According to HSE06+SOC, theta-TaN [P-6m2] has a thermopower S (undoped, T = 300 K) of 2 uV/K, a thermopower S (undoped, T = 600 K) of 30 uV/K and a thermopower S (undoped, T = 900 K) of 51 uV/K.
At the HSE06+SOC level, CaLaCuSe2S [Cmcm] shows a Seebeck coefficient Sa of the undoped material at 900 K of -688 uV/K and an intrinsic b-axis thermopower at 900 K of -221 uV/K.
At the HSE06+SOC level, ordered Mg0.5Hg0.5SnAs2 [I-4] shows a Seebeck coefficient Sa of the undoped material at 300 K of -565 uV/K, a Seebeck coefficient Sa of the undoped material at 600 K of -274 uV/K, a Seebeck coefficient Sa of the undoped material at 900 K of -178 uV/K, an intrinsic Seebeck coefficient along the c axis at 300 K of -548 uV/K, an intrinsic Seebeck coefficient along the c axis at 600 K of -264 uV/K and an intrinsic Seebeck coefficient along the c axis at 900 K of -167 uV/K.
At the r2SCAN+SOC level, SmAlGe [I41md] (remark: The undoped crystal's own electrons and holes change the coefficient by 10 μV/K or more up to 10²⁰ per cm³ at 300 K, up to 10²⁰ at 600 K and up to 10²¹ at 900 K, and the second set's often at heavier doping and lower temperature too. Those values, of which some even have their sign reversed, hang on the overlap, and on giving electrons and holes the same relaxation time. r2SCAN can close a real gap. In the DFT code and without spin-orbit coupling, HSE06 gives these bands no gap) shows a Seebeck coefficient Sa of the undoped material at 300 K of -2 uV/K, a Seebeck coefficient Sa of the undoped material at 600 K of 1 uV/K, a Seebeck coefficient Sa of the undoped material at 900 K of 1 uV/K, an intrinsic Seebeck coefficient along the c axis at 300 K of -7 uV/K, an intrinsic Seebeck coefficient along the c axis at 600 K of 13 uV/K and an intrinsic Seebeck coefficient along the c axis at 900 K of 10 uV/K.
At the r2SCAN+SOC level, BaSb3 [C2/m] (remark: The undoped crystal's own electrons and holes change the coefficient by 10 μV/K or more up to 10²⁰ per cm³ at 300 K, up to 10²⁰ at 600 K and up to 10²¹ at 900 K, and the second set's often at heavier doping and lower temperature too. Those values, of which some even have their sign reversed, hang on the overlap, and on giving electrons and holes the same relaxation time. r2SCAN can close a real gap. HSE06 gives these bands no gap) shows a Seebeck coefficient α (undoped, direction of maximum σ, T = 300 K) of 4 uV/K, a Seebeck coefficient α (undoped, direction of maximum σ, T = 600 K) of 5 uV/K, a Seebeck coefficient α (undoped, direction of maximum σ, T = 900 K) of 1 uV/K, an intrinsic S at T = 300 K along the principal axis with the second-largest σ of 0 uV/K, an intrinsic S at T = 600 K along the principal axis with the second-largest σ of -8 uV/K and an intrinsic S at T = 900 K along the principal axis with the second-largest σ of -21 uV/K.
According to HSE06+SOC, MgBe2As2 [P-3m1] has a Seebeck coefficient Sa of the undoped material at 600 K of -53 uV/K, a Seebeck coefficient Sa of the undoped material at 900 K of -59 uV/K, an intrinsic Seebeck coefficient along the c axis at 600 K of -599 uV/K and an intrinsic Seebeck coefficient along the c axis at 900 K of -437 uV/K.
At the r2SCAN+SOC level, BaSrMgP2 [Cmc2_1] shows a thermopower S (undoped, T = 900 K) of -340 uV/K.
According to HSE06+SOC, YAg2SbS4 [P2/m] has a Seebeck coefficient α (undoped, direction of maximum σ, T = 600 K) of 412 uV/K, a Seebeck coefficient α (undoped, direction of maximum σ, T = 900 K) of 259 uV/K, an intrinsic S at T = 600 K along the principal axis with the second-largest σ of -482 uV/K, an intrinsic S at T = 900 K along the principal axis with the second-largest σ of -270 uV/K, a S (undoped, third-best conducting axis, 600 K) of 34 uV/K and a S (undoped, third-best conducting axis, 900 K) of 75 uV/K.
At the HSE06+SOC level, Ge3AsP2 [C2/m] shows a Seebeck coefficient α (undoped, direction of maximum σ, T = 600 K) of 568 uV/K, an intrinsic S at T = 600 K along the principal axis with the second-largest σ of -326 uV/K, an intrinsic S at T = 900 K along the principal axis with the second-largest σ of -248 uV/K, a S (undoped, third-best conducting axis, 600 K) of -940 uV/K and a S (undoped, third-best conducting axis, 900 K) of -742 uV/K.
According to r2SCAN+SOC, Mg3Hf2ZrN6 [C2/m] has a Seebeck coefficient α (undoped, direction of maximum σ, T = 900 K) of -464 uV/K, an intrinsic S at T = 900 K along the principal axis with the second-largest σ of -463 uV/K and a S (undoped, third-best conducting axis, 900 K) of -347 uV/K.
At the HSE06+SOC level, Ca2As [I4/mmm] shows a thermopower S (undoped, T = 300 K) of -296 uV/K, a thermopower S (undoped, T = 600 K) of -178 uV/K and a thermopower S (undoped, T = 900 K) of -142 uV/K.
According to r2SCAN+SOC, NiP [Pbca] (remark: The undoped crystal's own electrons and holes change the coefficient by 10 μV/K or more up to 10²¹ per cm³ at 300 K, up to 10²¹ at 600 K and up to 10²¹ at 900 K, and the second set's often at heavier doping and lower temperature too. Those values, of which some even have their sign reversed, hang on the overlap, and on giving electrons and holes the same relaxation time. r2SCAN can close a real gap. HSE06 gives these bands no gap) has an intrinsic Seebeck coefficient along the c axis at 300 K of 9 uV/K, an intrinsic Seebeck coefficient along the c axis at 600 K of 9 uV/K and an intrinsic Seebeck coefficient along the c axis at 900 K of 6 uV/K.